Simulation summary

Lu$_{3}$ScTe$_{6}$ (space group C2/m, No. 12) by DFT-r2SCAN -> unit-cell volume (20 atoms) 645.2 Å³
w-boron nitride (space group P6$_{3}$mc, No. 186) by optPBE-vdW -> unit-cell volume (4 atoms) 24.07 Å³